{"formula": "La3Ge2Si", "sg": "No. 63", "case": "(010) surface plane", "xc": "RPBE", "adsorption energy of intact N2 (RPBE) [eV]": -0.42}